Simulation summary

With DFT-r2SCAN, we obtain for Pd4InSb (Pnma) a crystal density of 10.66 g/cm³, an energy relative to the most stable decomposition products of 31 meV/atom, a cohesive energy (E_coh) of 4.04 eV atom⁻¹ and an electronic DOS g(EF) of 0.25 per eV per atom.
Calculations on TiCo₂Si₆ (P3̄m1) with DFT-r2SCAN yield a crystal density of 4.449 g/cm³, a mean distance to the closest neighbouring atom of 2.310 Å, a unit-cell edge length a of 3.647 Å, a cell parameter along the c axis of 10.83 Å and a ⟨d⟩ from the Co site to its 8 NNs of 2.294 Å.
With DFT-r2SCAN, we obtain for RbAg₂Sc₃Te₆ (C2/m) a crystal density of 5.27 g/cm³, an energy relative to the most stable decomposition products of 4 meV/atom and a cohesive energy (E_coh) of 3.81 eV atom⁻¹.
With DFT-r2SCAN, we obtain for Nb₄O₉(O₂) (P1) a crystal density of 5.16 g/cm³, an energy relative to the most stable decomposition products of 112 meV/atom and a cohesive energy (E_coh) of 6.38 eV atom⁻¹.
Calculations on Au₂Ti₄N₃ (R3̄m) (spin polarisation off) with DFT-r2SCAN yield a crystal density of 9.56 g/cm³, a cohesive energy (E_coh) of 5.85 eV atom⁻¹ and an electronic DOS g(EF) of 0.537 per eV per atom.
With r²SCAN+rVV10, we obtain for non-crystalline Sn₁₃Se₈₇ (remark: a learned potential made the glass) a mass per unit volume of 4.480 g/cm³, a tensile modulus of 14.106 GPa, a mean coordination number (MCN) of 2.277, an average bond length of 2.461 Å and a formation energy relative to the pure elements of -0.053 eV atom⁻¹.
Calculations on AgAuHg (Ama2) with r²SCAN+rVV10 yield a crystal density of 15.28 g/cm³, an energy relative to the most stable decomposition products of 42 meV/atom, a cohesive energy (E_coh) of 2.59 eV atom⁻¹ and an electronic DOS g(EF) of 0.28 per eV per atom.
Calculations on PoTeSe (P2₁2₁2₁) with rev-vdW-DF2 yield a crystal density of 6.63 g/cm³.